DFT results

At the PET-OMat-S (machine-learned potential) level, tetragonal SrRuFeGe2 (I-4m2, tetragonal) shows a unit cell volume of 189.9 Å³, a number of formula units Z of 2 and a volume per atom of 18.99 Å³. According to DFT-PBE, orthorhombic NiSi (Pmmn, orthorhombic) has a unit cell volume of 46.79 Å³ and a number of atoms in the cell of 4.